First-principles data

crystal & symmetry & theory & M_tot [μB per formula unit] \\
\hline
Mn2AlC & #194 & r2SCAN & 0.00 \\
Ti2S3 & #163 & r2SCAN & 0.00 \\